DFT results

formula, symmetry, theory, result
TiTa2Si2Ge4, C2, r2SCAN, volume of the unit cell (18 atoms) 276.4 Å³
cubic magnesium zinc sulfide (Mg3ZnS4), "P-43m, no. 215", PET-MAD-S 1.6 (machine-learned potential), cell volume (8 atoms) 175.0 Å³